{"formula": "X1 phase Y2SiO5", "case": "Fe incorporated on the Y sublattice, 4e (0.03, 0.13, 0.23)", "xc": "r2SCAN with HSE06 band edges", "charge-state transition level (3+/2+) under the CBM [eV]": 6.49, "charge-state transition level (2+/+) under the CBM [eV]": 5.65, "charge-state transition level (+/0) referenced to the VBM [eV]": 1.08, "charge-state transition level (+/0) under the CBM [eV]": 5.44}
{"formula": "3R-AgScO2", "case": "C incorporated on the O sublattice", "xc": "r2SCAN with HSE06 band edges", "charge-state transition level (4+/3+) under the CBM [eV]": 2.49, "charge-state transition level (0/-) referenced to the VBM [eV]": 2.32, "charge-state transition level (0/-) under the CBM [eV]": 1.19, "charge-state transition level (-/2-) referenced to the VBM [eV]": 2.77, "charge-state transition level (-/2-) under the CBM [eV]": 0.75}